First-principles data

r2SCAN+U+rVV10 run on RaCoCl4 (space group I4_1/amd, tetragonal) finished: nearest neighbours (Co–Cl) = 2.27 Å, nearest neighbours (Ra–Cl) = 3.19 Å